Li2Mn2GaTe5 (P1), transition: Curie
functional: r2SCAN disordered spins
Curie temperature TC in the mean-field approximation from the spin-disordered state: 429 K